Crystal  Symmetry  Functional  Result
Ba2V2O7  C2/m  PBEsol  unit cell volume 397.1 Å³; number of formula units Z 2
PtRhNiAl3  No. 47  r2SCAN  unit-cell volume 157.5 Å³; number of formula units Z 2
CoPdSi  No. 129  MS-B86bl  volume of the unit cell (6 atoms) 80.59 Å³
C9H12O8Zn  No. 2  r2SCAN+rVV10  volume of the unit cell 543.0 Å³; number of formula units Z 2
Mg2ZrTiNi4Bi4  I-4  r2SCAN  conventional cell volume 468.5 Å³; number of formula units Z 2; volume per atom 19.52 Å³
LaCu2P2  No. 129  r2SCAN  volume of the unit cell (10 atoms) 167.6 Å³; volume per atom 16.76 Å³
Y5AlN6  P-6m2  PET-MAD-S 1.6+D3(BJ) (machine-learned potential)  unit cell volume 192.0 Å³; number of atoms in the cell 12; volume per atom 16.00 Å³
CsAuTe  No. 63  r2SCAN+rVV10  unit cell volume 489.4 Å³; number of formula units Z 4
Pb4SnSe3Te2  I4mm  r2SCAN  cell volume V 630.5 Å³; number of formula units Z 2
Ir2Pd3  No. 166  r2SCAN  cell volume V (hexagonal axes) 218.7 Å³; number of atoms in the cell 15; volume per atom 14.58 Å³
AgP8I  No. 11  r2SCAN  unit-cell volume 1457 Å³; number of formula units Z 6; volume per atom 24.29 Å³
Sc4ZrHg  No. 123  r2SCAN+SOC  unit cell volume 140.7 Å³; number of atoms in the cell 6
Zr4NbGa3  I4/mcm  r2SCAN  volume of the unit cell 617.9 Å³; number of atoms in the cell 32; volume per atom 19.31 Å³
PdNiIn2  No. 225  PBEsol  unit-cell volume (16 atoms) 257.9 Å³; volume per atom 16.12 Å³
TiCoPtAl  Pmma  r2SCAN  conventional cell volume 110.0 Å³; number of atoms in the cell 8
NOCl  Pnma  r2SCAN+rVV10  cell volume V (12 atoms) 233.8 Å³
NaInO2  R-3m  r2SCAN+rVV10  unit cell volume (hexagonal axes) 146.6 Å³; number of formula units Z 3; volume per atom 12.22 Å³
CdZnSe2  Pna21  Stillinger-Weber (force field)  unit-cell volume (16 atoms) 402.0 Å³; volume per atom 25.13 Å³
Sn7Si2C3  Cm  r2SCAN  unit cell volume 534.8 Å³; number of atoms in the cell 24
Ir10NiPd  No. 139  r2SCAN  conventional cell volume 337.8 Å³; number of atoms in the cell 24
Th6MnTl2  No. 189  revTPSS  conventional cell volume 250.3 Å³; number of formula units Z 1
AsSeI  No. 156  rev-vdW-DF2  unit cell volume 85.79 Å³; number of formula units Z 1
LuRu3B  Pm-3m  LDA  unit cell volume (5 atoms) 68.98 Å³
ScPdAs  F-43m  mBEEF  cell volume (Z = 4) 225.4 Å³; volume per atom 18.79 Å³